DFT results

- tetragonal Ca4PdZn (#123): optB88-vdW volume 28.9 Å³ per atom
- CsRbSn2O3 (R-3m), -1.6% biaxial strain in the (10-10) plane: DFT (LDA) volume 22.8 Å³ per atom